Computed values

Cl4F2Rb2V [C2/m, #12], (110) facet, film thickness 5.6 Å by HSE06 -> surface energy 0.06 J/m²
GaGeNi2 [P21, #4] by r2SCAN -> resistivity times mean free path along worst axis 16.9 ×10⁻¹⁶ Ω m²